Calculated properties

Q: What does r2SCAN+rVV10 give for the (110) surface of Ba2ZnAs2 (Ibam)?
A: The surface energy per unit area is 0.62 J m-2.

Q: What does r2SCAN meta-GGA give for a (10$\bar{1}$) slab of Ba$_{2}$O$_{6}$PbSb (No. 12)?
A: The surface energy per unit area is 0.54 J m-2.

Q: What does r2SCAN meta-GGA give for a (131) slab of B$_{5}$Mg$_{2}$V (No. 63)?
A: The surface energy per unit area is 2.02 J m-2.

Q: What does PET-OMat-S (machine-learned potential) give for the (100) surface of ε1-Cu3Ge (Pmmn) (4.2 Å film)?
A: The surface energy per unit area is 1.00 J m-2.

Task: estimate the r2SCAN meta-GGA result for a (100) slab of Co$_{4}$Ga$_{3}$Ta (No. 139) (6.1 Å film).
Answer: surface energy per unit area 1.96 J m-2

Task: estimate the r2SCAN meta-GGA result for a (001) slab of STe$_{2}$Y$_{6}$ (No. 14).
Answer: surface energy per unit area 0.87 J m-2

Q: What does r2SCAN meta-GGA give for a (010) slab of InSc$_{5}$ (No. 65)?
A: The surface energy per unit area is 1.20 J m-2.

Q: What does HSE06 hybrid DFT give for a (110) slab of Au$_{2}$CaMg (No. 123) (12.1 Å film) (remark: doubtful: it includes the strain energy of another functional's geometry)?
A: The surface energy per unit area is 0.69 J m-2.

Task: estimate the r2SCAN meta-GGA result for a (102) slab of ordered ZnTe$_{0.5}$S$_{0.5}$ (No. 122).
Answer: surface energy per unit area 0.38 J m-2

Q: What does r2SCAN+rVV10 give for a (201) slab of PbS$_{2}$ (lead(IV) sulfide) (No. 205) (remark: perhaps lowered by a distortion)?
A: The surface energy per unit area is 0.34 J m-2.

Task: estimate the PET-OMat-S (machine-learned potential) result for a (110) slab of Hf$_{2}$MgS$_{4}$ (No. 12) (10.2 Å film).
Answer: surface energy per unit area 0.73 J m-2

Task: estimate the r2SCAN meta-GGA result for the (60-1) surface of Li2Y4InGe4 (C2/m).
Answer: surface energy per unit area 1.04 J m-2

Task: estimate the r2SCAN meta-GGA result for a (110) slab of BMn$_{3}$Sn (No. 221).
Answer: surface energy per unit area 1.61 J m-2

Task: estimate the r2SCAN+U result for a (102) slab of Fe$_{2}$O$_{8}$Sr$_{3}$Ti (No. 123).
Answer: surface energy per unit area 1.08 J m-2

Task: estimate the r2SCAN meta-GGA result for a (100) slab of ZrO$_{2}$ (zirconia) (No. 29) (remark: perhaps lowered by a distortion).
Answer: surface energy per unit area 1.45 J m-2
In experiments on ZrO2 (monoclinic, P21/c), the mean surface energy is 1.9 J/m² (surface enthalpy, derived from experimental data).

Task: estimate the r2SCAN meta-GGA result for a (01$\bar{1}$2) slab of BaLi$_{2}$Sb$_{2}$Sr (No. 164).
Answer: surface energy per unit area 0.63 J m-2